Simulation summary

SbAsTeSe2 in R3m by r2SCAN+rVV10 → mean phonon frequency (Sb) 94 cm-1, mean phonon frequency (As) 113 cm-1, mean phonon frequency (Te) 97 cm-1, mean phonon frequency (Se) 117 cm-1
CaIrZnAl in C2/m by r2SCAN meta-GGA → unscreened plasma energy of free electrons 4.05 eV, least unscreened plasma energy over polarisations 2.11 eV, lowest plasmon 14.29 eV, plasmonic quality −ε1/ε2 at 633 nm 0.21, sunlight absorbed by an opaque piece 40 %, daylight through a 10 nm film 29 %